r2SCAN+rVV10 fit to orders, Monte Carlo gives Mn(CN)2 (P-43m) (transition: Curie) a T_C from J_ij fitted to energies of spin configurations of 268 K.
r2SCAN+rVV10 fit to orders, Monte Carlo gives CrSeCl (Pmmn) (transition: Curie) a T_C from J_ij fitted to energies of spin configurations of 158 K.
r2SCAN+U fit to orders, Monte Carlo predicts that ilmenite-type NiMnO3 (transition: Curie) has a T_C from J_ij fitted to energies of spin configurations of 244 K. In the lab, it shows a Curie temperature of 164 °C (ilmenite).
r2SCAN+U fit to orders, Monte Carlo gives TiVF6 (P312) (transition: Curie) a T_C from J_ij fitted to energies of spin configurations of 95 K.
r2SCAN fit to orders, Monte Carlo predicts that KCr5Te6Se2 (C2/m) has a T_C from J_ij fitted to energies of spin configurations of 250 K.
r2SCAN+U fit to orders, Monte Carlo predicts that rhombohedral La2NiMnO6 (transition: Curie) has a T_C from J_ij fitted to energies of spin configurations of 257 K. As measured, La2NiMnO6 (double perovskite) has a Curie temperature of 275 K.
r2SCAN+U fit to orders, Monte Carlo predicts that Rb2FeF6 (I4/mmm) has a T_C from J_ij fitted to energies of spin configurations of 3 K.
r2SCAN+U fit to orders, Monte Carlo gives Mg2VO4 (I41/amd) a T_C from J_ij fitted to energies of spin configurations of 3 K.
r2SCAN+U fit to orders, Monte Carlo predicts that Cr2O3 (Ia-3) (transition: Curie) has a T_C from J_ij fitted to energies of spin configurations of 55 K.
r2SCAN+U fit to orders, Monte Carlo gives CdCoTc2O6 (R3) (transition: Curie) a T_C from J_ij fitted to energies of spin configurations of 506 K.